We ran r2SCAN meta-GGA on TlAgSeO4 (I-4) and found that its cell volume per atom is 18.7 Å³/atom. When SrFe2Rh3 (P6/mmm) is calculated with r2SCAN meta-GGA, the σ_abs/V for a small spherical nanoparticle in water at λ = 400–700 nm is 13 μm²/μm³ and the σ_abs/V for a small spherical nanoparticle in water at λ = 700–1350 nm is 3.7 μm²/μm³. We ran r2SCAN+D4, with independent particles on Nb2C (P-3m1) and found that its film k at 193 nm is 2.34 and its index of refraction of the film at 193 nm is 1.66. We ran r2SCAN meta-GGA on PtBiSe (Pmn2_1) and found that its a-axis lattice constant is 4.149 Å, its unit-cell edge length b is 5.312 Å, its c-axis lattice parameter is 6.501 Å, its calculated density is 11.20 g/cm³, its avg. NN distance r_NN is 2.644 Å and its distance from platinum to the closest atom in its first coordination shell is 2.594 Å. We ran r2SCAN meta-GGA on thallium cobalt trichloride (P6_3/mmc) (-2.4% biaxial strain in the (10-10) plane, other dimensions held) (remark: doubtful: the cells may be in different spin or electronic states, so their differences needn't come from the stated change) and found that its minimum optical phonon frequency ω_min at the Γ point (imaginary modes negative) is -175.3 cm^-1. We ran r2SCAN meta-GGA on NdPd3S4 (Pm-3n) (remark: metallic, and in good metals electrons carry most of the heat) and found that its B/G is 3.30, its longitudinal elastic wave velocity (v_l) is 4.95 km/s, its shear sound velocity is 2.30 km/s, its average speed of sound is 2.59 km/s, its Debye temperature θ_D is 288 K and its minimum lattice thermal conductivity is 0.74 W/(m·K). We ran HSE06 hybrid DFT on Rb6PbF12 (R-3) and found that its theoretical VBM–CBM gap is 0.00 eV. When the (110) surface of LaCr4Al8 (I4/mmm) (ending in half a plane of LaCr2 over 2 Al) is calculated with r2SCAN meta-GGA, the specific surface energy is 1.77 J m⁻². We ran r2SCAN meta-GGA on Zr2NbIn (P4/mmm) and found that its DOS at E_F is 0.87 per eV per atom. When CeCr2Si2C (P4/mmm) is calculated with r2SCAN meta-GGA, the mean Bader effective charge Q_B of Ce is 1.50 e, the mean Bader effective charge Q_B of Cr is 0.79 e, the mean Bader effective charge Q_B of Si is -0.79 e and the mean Bader effective charge Q_B of C is -1.48 e. We ran r2SCAN meta-GGA on BiZrTaO6 (P-31c) and found that its effective longitudinal optical phonon frequency is 65 meV. We ran r2SCAN meta-GGA on BaPdIn3 (I4mm) and found that its reflectivity (450 nm) is 45 %, its reflectivity (550 nm) is 58 %, its reflectivity (633 nm) is 69 % and its reflectivity (650 nm) is 69 %. We ran r2SCAN + spin-orbit coupling on holes in 3R-WSe2 (R3m) (remark: The undoped crystal's own electrons and holes change the coefficient by 10 μV/K or more up to 10¹⁸ per cm³ at 900 K, and the second set's often at heavier doping and lower temperature too. Those values hang on the gap, and on giving electrons and holes the same relaxation time. r2SCAN usually makes a gap too narrow. HSE06 gives these bands a gap of 1.36 eV) and found that its Seebeck coefficient S at T = 900 K and doping concentration 1e+18 cm⁻³ is 574 μV/K, its Seebeck coefficient S at T = 900 K and doping concentration 1e+19 cm⁻³ is 464 μV/K, its Seebeck coefficient S at T = 900 K and doping concentration 1e+20 cm⁻³ is 274 μV/K and its Seebeck coefficient S at T = 900 K and doping concentration 1e+21 cm⁻³ is 106 μV/K. We ran HSE06 hybrid DFT on tantalum at the zirconium position adjacent to gallium at the zirconium position in monoclinic zirconia (P2_1/c) and found that its metastable ε(2-/1-) − E_v is 5.20 eV and its metastable E_c − ε(2-/1-) is 0.01 eV. When CaNi3Cu2 (P6/mmm) is calculated with r2SCAN meta-GGA (remark: metallic, and in good metals electrons carry most of the heat), the B/G is 2.00, the longitudinal elastic wave velocity (v_l) is 5.52 km/s, the shear sound velocity is 3.02 km/s, the average speed of sound is 3.37 km/s, the Debye temperature θ_D is 418 K and the minimum lattice thermal conductivity is 1.1 W/(m·K). We ran r2SCAN+rVV10 with HSE06 band edges on an antimony-on-strontium antisite defect in SrSb2F12 (P-1) (in the growth that favours it most) (remark: further charges may be stable) and found that its defect formation enthalpy with the Fermi energy at midgap is 0.51 eV.